crystal & symmetry & system & theory & result \\
\hline
CdAsP & I2$_1$2$_1$2$_1$ & - & r²SCAN & C$_V$,m at 50 K 25.2 J/(mol K); C$_V$,m at 100 K 45.0 J/(mol K); C$_V$,m at 200 K 62.7 J/(mol K); C$_V$,m at 298 K 68.7 J/(mol K); C$_V$,m at 600 K 73.2 J/(mol K); C$_V$,m at 1000 K 74.1 J/(mol K) \\
NiPtS$_4$ & P2/m & - & r2SCAN+rVV10 & phonon entropy S$_{ph}$(50 K) 10.8 J/(mol K); phonon entropy S$_{ph}$(100 K) 36.0 J/(mol K); phonon entropy S$_{ph}$(200 K) 95.4 J/(mol K); phonon entropy S$_{ph}$(298 K) 144.0 J/(mol K); phonon entropy S$_{ph}$(600 K) 241.2 J/(mol K); phonon entropy S$_{ph}$(1000 K) 316.2 J/(mol K) \\
Sc$_4$CoCu$_2$Ga & R-3m & +2.4% biaxial strain parallel to (10-10) & PBEsol+DMFT & electronic specific heat coefficient 11.912 mJ/(mol K²) \\
NiScPa$_2$S$_5$ & Cmc2$_1$ & - & r²SCAN & distance to the convex hull 24 meV per atom; atomization energy per atom 5.79 eV atom⁻¹; DOS(E$_F$) 0.48 per eV per atom; unrenormalised electronic heat capacity coefficient 10.08 mJ/(mol K²); density 7.18 g cm⁻³; formation energy with SOC -1.774 eV atom⁻¹ \\